DFT results

compound; space group; system; theory; remark; result
RbKP2F8; C2; on the lattice of RbKAs2F8; DFT-r2SCAN; -; "mean distance to the nearest neighbour 1.882 Å; mean distance from the P site to its 4 nearest neighbours 1.710 Å"
BaYPt2P2; P-3m1; (11-20) surface, 4.1 Å film; DFT-r2SCAN; -; "mean distance to the nearest neighbour 2.554 Å; distance between the film's outermost nuclei 3.177 Å; shortest distance between two atoms 2.320 Å"
AgTlTe; Pnma; +1.6% biaxial strain in the (001) plane, other dimensions held; DFT-HSE06; -; "mean distance to the nearest neighbour 3.041 Å; shortest distance from Te to its first shell of neighbours 2.850 Å; longest distance from Te to its first shell of neighbours 3.166 Å"
La2BiO2; I4/mmm; +1.12% shear strain between [001] and [100]; DFT-r2SCAN; -; "mean distance to the nearest neighbour 2.637 Å; shortest distance from O to its first shell of neighbours 2.372 Å; longest distance from O to its first shell of neighbours 2.374 Å"
Ga3 Pt1 Ru2; -; slab model of the (010) surface, thickness ≈ 13 Å, indexed as {110} in the underlying cubic cell, Fe substituted for the outermost Ru; DFT-PBEsol; -; "mean distance to the nearest neighbour 2.564 Å; height between the outermost atoms 10.87 Å; distance from a replaced site to the nearest atom of the rest of the film 2.504 Å"
Rb2SrSnTe4; I-42m; (001) surface, 11.9 Å film; DFT-HSE06; -; "mean distance to the nearest neighbour 3.041 Å; distance between the film's outermost nuclei 11.20 Å; shortest distance between two atoms 2.755 Å"
Ge2 Hf2 Nb1 Ta1; Immm, No. 71; under +3% shear between [001] and [010]; DFT-r2SCAN; -; "mean distance to the nearest neighbour 2.751 Å; shortest distance from Ta to its first shell of neighbours 2.724 Å; longest distance from Ta to its first shell of neighbours 2.774 Å"
Pb3ZnSTe3; R3m; on the lattice of Cd3ZnSTe3; DFT-r2SCAN; doubtful: a control may not isolate what it is meant to, or may not be quite as described; "mean distance to the nearest neighbour 2.771 Å; mean distance from the Pb site to its 4 nearest neighbours 2.956 Å"